DFT results

r²SCAN predicts that Ti5Co5Sn2C3 [I4/mmm] (remark: the magnetic order is undecided) has a magnetic moment of 0.00 μB/formula unit.
GGA-PBE predicts that CsZn₂F₅ [Fdd2] has a magnetic moment of 0.00 μB/formula unit.
HLE16 predicts that RbMgCrI₆ [P312] (remark: another spin order may be lower) has a magnetic moment of 3.00 μB/formula unit.
HSE06+D3 predicts that matlockite-type PbBrF has a magnetic moment of 0.00 μB/formula unit.
r²SCAN gives Li₃OF [R3c] a magnetic moment of 0.00 μB/formula unit.
r²SCAN gives Mg₂CoIr₅B₂ [P4/mbm] a magnetic moment of 0.00 μB/formula unit.
r²SCAN gives MnGa2Al [P-1] a magnetic moment of 0.00 μB/formula unit.
optB86b-vdW gives CsNdCuTe₃ [P2₁/m] (remark: 4f moments left out) a magnetic moment of 0.00 μB/formula unit.
r²SCAN gives Dy4Se7 [Pban] (remark: 4f moments left out; the magnetic order is undecided) a magnetic moment of 0.49 μB/formula unit.
r²SCAN gives CoPd₂CuGe₂ [C2/m] a magnetic moment of 0.00 μB/formula unit.
r²SCAN gives SrCuF₄ [Cmc2₁] a magnetic moment of 0.00 μB/formula unit.
r²SCAN predicts that Fe5Pd [P-3m1] has a magnetic moment of 14.43 μB/formula unit.
r²SCAN gives Ni₃PtAl₄ [P4/mmm] a magnetic moment of 0.00 μB/formula unit.
vdW-DF2 gives K₂MoF₆ [P-3m1] a magnetic moment of 2.00 μB/formula unit.
r2SCAN+D4 predicts that Bi4Se3S3 [Pmc21] has a magnetic moment of 0.00 μB/formula unit.
r2SCAN+rVV10 gives Au3Sn4SiP6 [I-42m] a magnetic moment of 0.00 μB/formula unit.